DFT results

tetragonal CrFe4Co [#123] by r²SCAN → E above hull 114 meV atom⁻¹, cohesive energy per atom 4.46 eV/atom, DOS(EF) 0.67 per eV per atom, bare electronic specific heat coefficient γ 9.54 mJ/(mol K²), theoretical density 7.93 g/cm³
tetragonal ZnGa2Al [#123] by r²SCAN → E above hull 101 meV atom⁻¹, cohesive energy per atom 2.58 eV/atom, DOS(EF) 0.34 per eV per atom, bare electronic specific heat coefficient γ 3.24 mJ/(mol K²), theoretical density 5.93 g/cm³